Formula  Space group  Method  Magnetic moment [μ_B/atom]
Sc7Pt3  P63mc  DFT-r2SCAN  0.29